Simulation summary

[WC] intermetallic Ni3Pd3AgBi (space group Amm2) (remark: another spin order may be lower): magnetic moment = 0.78 μB/formula unit
[r2SCAN+U+rVV10] CuFe2Cl6 (copper iron chloride) (space group Cc): magnetic moment = 0.00 μB/formula unit
[r2SCAN+rVV10] In10CdGeTe12Se6 (space group P1): magnetic moment = 0.00 μB/formula unit
[DFT (r2SCAN)] V4CrMg2Cu2NaO16 (space group C2/m) (remark: the magnetic order is undecided): magnetic moment = 1.00 μB/formula unit
[DFT (r2SCAN)] Ti4WCuC4 (titanium tungsten copper carbide) (space group P-6m2): magnetic moment = 0.00 μB/formula unit
[DFT (r2SCAN)] Ti2Si (titanium silicide) (space group I4/mmm): magnetic moment = 0.00 μB/formula unit
[DFT (PBEsol)] LiZrCoSi (lithium zirconium cobalt silicide) (space group P4/nmm) (remark: another spin order may be lower): magnetic moment = 0.53 μB/formula unit
[DFT (r2SCAN)] intermetallic Ho3Cu4Sn4 (space group Immm) (remark: 4f moments left out): magnetic moment = 0.00 μB/formula unit